Calculated properties

## C3Te8 in P-1, no. 2
rev-vdW-DF2 results
volume of the unit cell (22 atoms): 628.6 Å³
volume per atom: 28.57 Å³

## MgAl2(AsO4)2(OH)2·8H2O in P-1
r²SCAN results
volume of the unit cell (Z = 1): 348.5 Å³

## IrHgS4 in P2/m, no. 10
r2SCAN+D3(BJ)-ATM+SOC results
volume of the unit cell (6 atoms): 116.0 Å³

## Ba3ZrSn2O9 in P4/mmm, no. 123
rigid-ion Morse (force field) results
volume of the unit cell: 214.6 Å³
number of formula units Z: 1

## FeRhS4 in P21/c
r²SCAN results
volume of the unit cell: 172.1 Å³
number of atoms in the cell: 12

## KFeO2 in Pbca, no. 61
r²SCAN results
volume of the unit cell (64 atoms): 988.2 Å³

## Ga2Al5P4As3 in R3m, no. 160
PET-OMAD-S (machine-learned potential) results
volume of the unit cell (hexagonal axes): 898.5 Å³
number of atoms in the cell: 42
volume per atom: 21.39 Å³

## Pt2GeSi in Pmma, no. 51
PET-OMat-S (machine-learned potential) results
volume of the unit cell: 126.0 Å³
number of formula units Z: 2
volume per atom: 15.75 Å³

## PbBi2S4 in Pnma
PBEsol, at 300 K with vibrations, on the crystal relaxed again in that results
volume of the unit cell: 693.3 Å³
number of atoms in the cell: 28

## InCu2Sb in Pmmm, no. 47
SevenNet-l3i5 (machine-learned potential) results
remark: doubtful: it relaxed to a cell whose proportions differ from the given one's by over 8%
volume of the unit cell (Z = 1): 80.17 Å³
volume per atom: 20.04 Å³

## B11 TiAu
rev-vdW-DF2 results
volume of the unit cell: 67.18 Å³
number of atoms in the cell: 4

## Mo5Si2 in I41/amd
r²SCAN results
volume of the unit cell: 2020 Å³
number of atoms in the cell: 140

## Sc4P3Se in Pm-3m, no. 221
PET-OMAD-S (machine-learned potential) results
volume of the unit cell: 147.1 Å³
number of atoms in the cell: 8

## Ca2RuO4 in P21/c, no. 14
r²SCAN results
volume of the unit cell: 175.7 Å³
number of atoms in the cell: 14

## Sn2Si3CGe4 in Imm2, no. 44
GGA-PBEsol results
volume of the unit cell (Z = 2): 424.6 Å³

## CaC2-type LuC2 in I4/mmm, no. 139
AM05 results
volume of the unit cell (Z = 2): 74.28 Å³
volume per atom: 12.38 Å³

## V2MoFe in Pmma, no. 51
PET-OMat-S (machine-learned potential) results
volume of the unit cell (8 atoms): 106.0 Å³

## LaCu2Si2 in Fmmm, no. 69
GGA-PBEsol results
volume of the unit cell (Z = 4): 331.4 Å³

## CaAu4Ge2 in C2/m
r²SCAN results
volume of the unit cell: 288.5 Å³
number of formula units Z: 2

## Mo3WSe8 in Cm, no. 8
MACE-MPA-0+D3(BJ) (machine-learned potential) results
volume of the unit cell: 488.4 Å³
number of formula units Z: 2

## BiNi5Te3 in Fm-3m, no. 225
GGA-PBEsol results
volume of the unit cell: 1413 Å³
number of formula units Z: 8

## GaAl2P3 in Cm, no. 8
GGA-PBE results
volume of the unit cell (Z = 4): 500.8 Å³

## Ba2AuAs in Fm-3m, no. 225
SCAN results
volume of the unit cell: 504.9 Å³
number of atoms in the cell: 16

## KScNb2O6 in Amm2
SevenNet-0 (machine-learned potential) results
volume of the unit cell (20 atoms): 268.9 Å³

## NaYbFeO3 in C2/m, no. 12
r2SCAN+U results
volume of the unit cell (Z = 4): 285.1 Å³
volume per atom: 11.88 Å³

## Rb2LiYBr6 elpasolite in Fm-3m
r²SCAN results
volume of the unit cell (Z = 4): 1315 Å³
volume per atom: 32.87 Å³

## Ca3CuAl3Si2 in P-62m, no. 189
OFR2 results
volume of the unit cell: 176.1 Å³
number of atoms in the cell: 9

## Rh2ZnGe in P4/mmm, no. 123
r2SCAN+D3(BJ)-ATM results
volume of the unit cell: 53.88 Å³
number of formula units Z: 1
volume per atom: 13.47 Å³

## TiSi2C3 in P3m1, no. 156
GGA-PBEsol results
volume of the unit cell (6 atoms): 67.28 Å³

## Ba2Pd3 in Immm, no. 71
r²SCAN results
volume of the unit cell: 254.1 Å³
number of formula units Z: 2
volume per atom: 25.41 Å³

## rock-salt SnSb in Fm-3m, no. 225
GGA-PBEsol results
volume of the unit cell (Z = 4): 225.7 Å³

## Hf2ZrTiO8 in P-4m2, no. 115
PET-OMAD-S (machine-learned potential) results
volume of the unit cell: 159.2 Å³
number of formula units Z: 1